{"compound": "Co₃SrP₂", "space_group": "C2/m", "method": "DFT (r2SCAN)", "electrons per atom (filled shells, Co 3d)": 8.0, "band centre from the Fermi level (filled shells, Co 3d) [eV]": -2.16, "electrons per atom (filled shells, P 3p)": 4.0, "band centre from the Fermi level (filled shells, P 3p) [eV]": -4.54}
{"compound": "NbTi₂Sc₃N₆", "space_group": "C2/m", "method": "DFT (r2SCAN)", "electrons per atom (filled shells, N 2p)": 4.2, "band centre from the Fermi level (filled shells, N 2p) [eV]": -4.89}